Formula  Space group  Functional  Result
La$_4$Pd$_3$Si  Pmm2  r2SCAN  plasma energy ħω_p 2.92 eV; Fermi velocity v$_F$ (rms) 3.50 ×10⁵ m/s; ρ·λ 21.7 ×10⁻¹⁶ Ω m²; lowest Drude plasma frequency 1.46 eV; largest principal plasma frequency 3.84 eV; ρλ product along the best axis 13.8 ×10⁻¹⁶ Ω m²
FrLiPo  P4/nmm  r2SCAN+rVV10  average volume per atom 38.1 Å3/atom
Mg$_2$Si$_2$AsP$_3$  C2  r2SCAN  strongest IR peak position 472 cm-1; infrared intensity I$_{IR}$ of the strongest IR-active phonon 788 km/mol; total infrared intensity 3567 km/mol; largest ω$_{LO}$ among the polar modes 508 cm-1
Ca$_4$Ta$_2$O$_9$  P6$_3$/m  r2SCAN shifted to the HSE06 gap  direct absorption edge (α = 1 μm⁻¹) 6.35 eV; calculated absorption edge offset above E$_g$ 0.19 eV; direct absorption edge (α = 10 μm⁻¹) 6.58 eV; α$_{direct}$ at λ = 589 nm 0.00 per μm; maximum theoretical PV efficiency for a 0.5-micrometer-thick absorber (direct absorption only) 0.0 %